Calculated properties

SrGa2Ge2 (Pnma)
functional: r2SCAN meta-GGA
4d-projected local density of states at the Fermi level per eV per strontium atom: 0.056
4s-projected local density of states at the Fermi level per eV per gallium atom: 0.036
4p-projected local density of states at the Fermi level per eV per gallium atom: 0.066
4s-projected local density of states at the Fermi level per eV per germanium atom: 0.021
4p-projected local density of states at the Fermi level per eV per germanium atom: 0.17

CsH6N2Te (#15)
functional: r2SCAN+rVV10
2p-projected local density of states at the Fermi level per eV per nitrogen atom: 0.001
1s-projected local density of states at the Fermi level per eV per hydrogen atom: 0.00
5s-projected local density of states at the Fermi level per eV per tellurium atom: 0.010
5p-projected local density of states at the Fermi level per eV per tellurium atom: 0.11

Nb7S12 (#12)
functional: r2SCAN+rVV10
4d-projected local density of states at the Fermi level per eV per niobium atom: 0.98
3p-projected local density of states at the Fermi level per eV per sulfur atom: 0.16

Hf2MoSb (#123)
functional: r2SCAN meta-GGA
5d-projected local density of states at the Fermi level per eV per hafnium atom: 0.54
4d-projected local density of states at the Fermi level per eV per molybdenum atom: 0.64
5s-projected local density of states at the Fermi level per eV per antimony atom: 0.030
5p-projected local density of states at the Fermi level per eV per antimony atom: 0.23

BaBi2Sc (#12)
functional: r2SCAN+rVV10
5d-projected local density of states at the Fermi level per eV per barium atom: 0.17
3d-projected local density of states at the Fermi level per eV per scandium atom: 0.18
6s-projected local density of states at the Fermi level per eV per bismuth atom: 0.008
6p-projected local density of states at the Fermi level per eV per bismuth atom: 0.36

Am2Pd2Zn (#71)
functional: r2SCAN meta-GGA
6d-projected local density of states at the Fermi level per eV per americium atom: 0.56
5f-projected local density of states at the Fermi level per eV per americium atom: 0.51
4d-projected local density of states at the Fermi level per eV per palladium atom: 0.17
3d-projected local density of states at the Fermi level per eV per zinc atom: 0.007

BaPdPtSr (#38)
functional: r2SCAN meta-GGA
5d-projected local density of states at the Fermi level per eV per barium atom: 0.069
4d-projected local density of states at the Fermi level per eV per strontium atom: 0.059
4d-projected local density of states at the Fermi level per eV per palladium atom: 0.052
5d-projected local density of states at the Fermi level per eV per platinum atom: 0.052

Cu2In5Mg4 (#10)
functional: r2SCAN meta-GGA
3d-projected local density of states at the Fermi level per eV per copper atom: 0.056
5s-projected local density of states at the Fermi level per eV per indium atom: 0.10
5p-projected local density of states at the Fermi level per eV per indium atom: 0.40